Calculated properties

| Compound | Symmetry | Method | Result |
|---|---|---|---|
| trigonal Nb4Ti2C3 | P-3m1, no. 164 | hybrid DFT (HSE06) | unit-cell volume (Z = 1) 122.0 Å³ |
| La3CoSn | Pm-3m | DFT (r2SCAN) | unit-cell volume 147.5 Å³; number of formula units Z 1 |
| Ca5Sn2 | Cccm | DFT (r2SCAN) | unit-cell volume (28 atoms) 910.0 Å³; volume per atom 32.50 Å³ |
| Lu4Sn3PbO14 | R-3m | hybrid DFT (HSE06) | unit-cell volume (hexagonal axes) 838.5 Å³; number of formula units Z 3; volume per atom 12.70 Å³ |
| Hf2FeAl | P4/mmm | DFT (LDA) | unit-cell volume (4 atoms) 65.20 Å³ |
| rock-salt PbSe | Fm-3m | PET-OMAD-S (machine-learned potential) | unit-cell volume (Z = 4) 227.5 Å³; volume per atom 28.44 Å³ |
| Y3CuZnAg | I4/mmm | DFT-PBEsol | unit-cell volume 519.9 Å³; number of atoms in the cell 24; volume per atom 21.66 Å³ |
| orthorhombic Co2MnCrZr2 | Cmcm, no. 63 | SevenNet-l3i5 (machine-learned potential) | unit-cell volume 343.2 Å³; number of formula units Z 4 |